Computed values

formula & space group & system & method & remark & b-axis lattice thermal conductivity κ$_{l}$ at T = 300 K from Boltzmann transport theory in r2SCAN+U, with one element assigned a different mass [W/(m K)] & κ$_{ph}$ ∥ c (300 K, phonon BTE, r2SCAN+U, mass of one atomic species changed) [W/(m K)] & average lattice thermal conductivity for a grain size of 50 nm at 300 K (BTE, r2SCAN+U, atomic mass of one element changed) [W/(m K)] \\
\hline
CuCr2O4 & I41/amd & temperature: 300, grain: 50, mass of: Cr, mass: 27.0 & Boltzmann equation in r2SCAN+U, with Cr's mass set to 27 & without scattering by spins & 6.62 & 6.40 & 4.05 \\